Simulation summary

| Crystal | Symmetry | System | Functional | Remark | Surface energy [J/m²] |
|---|---|---|---|---|---|
| PdBi | P63/mmc | (11-20) surface | r²SCAN+rVV10 | - | 0.97 |
| ZnMnGeO4 | Pnma | (201) surface | r²SCAN+U | - | 0.89 |
| Ti3ON | C2/m | (10-1) surface | DFT-r2SCAN | - | 1.56 |
| ScPtZn(0 0 1) surface | Cmcm | top layer a half-occupied layer of Zn, then ScPt | DFT-r2SCAN | - | 1.52 |
| RhSbP | P21/c | (100) surface, ending in Sb over Rh | DFT-r2SCAN | - | 1.07 |
| Tb$_{3}$Pd$_{7}$P$_{4}$(0 1 0) surface | C2/m | top layer Tb$_{3}$Pd$_{7}$P$_{4}$, then Tb$_{3}$Pd$_{7}$P$_{4}$ | DFT-r2SCAN | - | 1.41 |
| Zr$_{5}$Bi(11$\bar{2}$1) surface | P$\bar{6}$2m | - | DFT-r2SCAN | - | 1.29 |
| Zr$_{2}$Co$_{2}$In(1 1 0) surface | P4/mbm | top layer a half-occupied layer of In, then Zr | DFT-r2SCAN | - | 1.87 |
| EuSnI4 | P21 | (001) surface | DFT-r2SCAN | perhaps lowered by a distortion | 0.17 |
| Mn$_{3}$Cu$_{4}$Ge$_{2}$(10$\bar{1}$0) surface | P$\bar{6}$2m | 17.9 Å film | DFT-r2SCAN | - | 1.25 |
| PrTa3O9 | P21/m | (102) surface | DFT-r2SCAN | - | 1.05 |
| Ba$_{3}$SrRu$_{2}$O$_{9}$(0 0 1) surface | C2/c | - | DFT-r2SCAN | perhaps lowered by a distortion | 0.87 |
| Nd$_{2}$Zn$_{5}$Sn(1 0 0) surface | Cmcm | top layer Nd$_{2}$Zn$_{5}$Sn, then Nd$_{2}$Zn$_{5}$Sn | DFT-r2SCAN | - | 1.33 |
| Ca5Ga2N4 | Cmce | (010) surface, ending in half a plane of Ca over N and Ga | DFT-r2SCAN | - | 1.25 |
| MgLaZnIn$_{2}$(1 0 0) surface | I$\bar{4}$m2 | 4.5 Å film | DFT-HSE06 | doubtful: it includes the strain energy of another functional's geometry | 0.91 |
| W2AlB2 | Cmmm | (010) surface | DFT-r2SCAN | - | 2.35 |
| Ba2HfTiO6 | P4mm | (100) surface | DFT-r2SCAN | - | 1.38 |
| Zn5SeTe4 | I-4m2 | (100) surface, 4.2 Å film | DFT-r2SCAN | - | 0.27 |
| Ti7Sn3H2 | Cmmm | (010) surface | DFT-r2SCAN | - | 0.99 |
| BaGa2SnO6 | C2/m | (131) surface | DFT-r2SCAN | - | 0.79 |
| SmPdGe(2 1 0) surface | Pnma | - | DFT-r2SCAN | - | 1.26 |
| AuCd7Sb16 | I222 | (231) surface | r²SCAN+rVV10 | - | 0.47 |
| ZrNbN$_{2}$(10$\bar{1}$3) surface | P6$_{3}$/mmc | - | DFT-r2SCAN | - | 1.64 |
| CoCu$_{3}$In$_{6}$(11$\bar{2}$0) surface | P3m1 | 8.9 Å film | r²SCAN+rVV10 | doubtful: it includes the strain energy of another functional's geometry | 0.98 |
| Ti$_{3}$Pt$_{5}$(0 1 1) surface | Ibam | top layer a half-occupied layer of Pt, then a half-occupied layer of Pt and Pt | DFT-r2SCAN | - | 2.17 |
| t-LaNbO$_{4}$(0 0 1) surface | - | - | DFT-r2SCAN | - | 0.80 |
| Li$_{3}$YAs$_{2}$(10$\bar{1}$0) surface | P$\bar{3}$m1 | 10.9 Å film | DFT-PBEsol | - | 1.26 |
| InTe(3 1 1) surface | Fm$\bar{3}$m | - | r²SCAN+rVV10 | - | 0.44 |
| K2B4O5(OH)4·H2O | P-1 | (011) surface | DFT-r2SCAN | - | 0.25 |
| CaNi2Ge2 | I4/mmm | (105) surface, no spin | r²SCAN+rVV10 | - | 1.37 |
| Al$_{2}$CS(1 1 2) surface | I$\bar{4}$2d | - | DFT-r2SCAN | - | 1.57 |
| PbGe$_{12}$Si$_{11}$O$_{48}$(1 0 0) surface | C2 | - | DFT-r2SCAN | - | 1.14 |